GeSe (R-3m), at 300 K by r2SCAN+rVV10 => frequency at 50% cumulative lattice thermal conductivity 50 cm⁻¹, frequency at 90% cumulative lattice thermal conductivity 104 cm⁻¹
VCo2Pt3 (#65) by r²SCAN => V 3d PDOS at E_F (states/eV/V atom) 1.10, Co 3d PDOS at E_F (states/eV/Co atom) 0.88, Pt 5d PDOS at E_F (states/eV/Pt atom) 0.28
RbPbScF6 (Imma) by r2SCAN shifted to the HSE06 gap with spin–orbit coupling => energy at which direct absorption first reaches 1 per micrometre 5.44 eV, calculated absorption threshold measured from the band-gap energy 0.28 eV, energy at which direct absorption first reaches 10 per micrometre 5.71 eV, coefficient of direct absorption for 589 nm light 0.00 per μm, ideal solar cell efficiency for a 0.5 μm thick absorber with direct absorption only 0.0 %
K2VTe3O12 (R-3m) by r²SCAN => largest sphere-integrated spin magnetic moment 0.73 μ_B
Ag4SiO4 (#86), substitutional phosphorus on the silicon site, at the chemical potentials of the host's decomposition phases by r2SCAN with HSE06 band edges (remark: further charges may be stable) => E_form at the VBM (q = +1) -0.38 eV, E_form at the VBM (q = 0) 1.33 eV, E_form at the VBM (q = -1) 3.36 eV
Y2TeS2 (#62) by HSE06 => calculated minimum direct band gap 0.75 eV, calculated density 5.09 g/cm^3, formation energy ΔE_cp relative to the most competing phases 74 meV per atom
ordered In0.4Ga0.6P0.6Sb0.4 (#160) by HSE06 => calculated VBM–CBM gap 0.00 eV
Ca2SnBi4 (#139) by r2SCAN+rVV10 => Fermi-level density of states g(E_F) in the presence of SOC 0.45 per eV per atom
Na2Sr3Cl8 (#12) by r2SCAN+rVV10 => average QTAIM atomic volume of Na 10.4 Å³, average QTAIM atomic volume of Sr 18.7 Å³, average QTAIM atomic volume of Cl 38.8 Å³
B2 TiRu, substitutional manganese on the ruthenium site, 1/16 substitution by r²SCAN (remark: doubtful) => substitutional energy 1.25 eV
C6H11Cl5OZr (#2) by r2SCAN+rVV10 => minimum hydrogen–carbon bond distance d_min 1.09 angstrom, minimum carbon–oxygen bond distance d_min 1.22 angstrom, distance between nearest carbon atoms 1.47 angstrom, minimum carbon–chlorine bond distance d_min 1.74 angstrom, minimum zirconium–oxygen bond distance d_min 2.20 angstrom, minimum zirconium–chlorine bond distance d_min 2.36 angstrom
Cs2Cu2IrO6 (R-3m) by r2SCAN+U => absorption cross section per particle volume (C_abs/V) for a small sphere immersed in water, 400 to 700 nm 34 μm²/μm³, absorption cross section per particle volume (C_abs/V) for a small sphere immersed in water, 700 to 1350 nm 17 μm²/μm³